r²SCAN run on Ga₂WNb₂ (P4/mbm) finished: interband contribution to ε_2 at 0.5 eV = 76, interband contribution to ε_2 at 0.75 eV = 52, interband contribution to ε_2 at 1 eV = 38, interband contribution to ε_2 at 1.25 eV = 33, interband contribution to ε_2 at 1.5 eV = 24, interband contribution to ε_2 at 2 eV = 19
r²SCAN run on Ru₂CaAsP (I4mm) finished: interband contribution to ε_2 at 0.5 eV = 12, interband contribution to ε_2 at 0.75 eV = 15, interband contribution to ε_2 at 1 eV = 14, interband contribution to ε_2 at 1.25 eV = 16, interband contribution to ε_2 at 1.5 eV = 14, interband contribution to ε_2 at 2 eV = 17
r²SCAN run on InMg₃Sr₄ (P4/mmm) finished: interband contribution to ε_2 at 0.5 eV = 62, interband contribution to ε_2 at 0.75 eV = 23, interband contribution to ε_2 at 1 eV = 13, interband contribution to ε_2 at 1.25 eV = 13, interband contribution to ε_2 at 1.5 eV = 11, interband contribution to ε_2 at 2 eV = 13
r²SCAN run on CrRh2O6 (P42/mnm) finished: interband contribution to ε_2 at 0.5 eV = 21, interband contribution to ε_2 at 0.75 eV = 11, interband contribution to ε_2 at 1 eV = 13, interband contribution to ε_2 at 1.25 eV = 13, interband contribution to ε_2 at 1.5 eV = 7.0, interband contribution to ε_2 at 2 eV = 3.3
r²SCAN run on 5H-CaAlSi (P-6m2) finished: interband contribution to ε_2 at 0.5 eV = 40, interband contribution to ε_2 at 0.75 eV = 19, interband contribution to ε_2 at 1 eV = 11, interband contribution to ε_2 at 1.25 eV = 12, interband contribution to ε_2 at 1.5 eV = 11, interband contribution to ε_2 at 2 eV = 9.0
r²SCAN run on MnFe8 (I4/mmm) finished: interband contribution to ε_2 at 3 eV = 17, interband contribution to ε_2 at 5 eV = 6.1
r²SCAN run on SrPd3Si2 (Imma) finished: interband contribution to ε_2 at 0.5 eV = 57, interband contribution to ε_2 at 0.75 eV = 31, interband contribution to ε_2 at 1 eV = 19, interband contribution to ε_2 at 1.25 eV = 20, interband contribution to ε_2 at 1.5 eV = 15, interband contribution to ε_2 at 2 eV = 12
r²SCAN run on Zn₂Ni₉Sc (P4/mmm) finished: interband contribution to ε_2 at 3 eV = 11, interband contribution to ε_2 at 5 eV = 7.1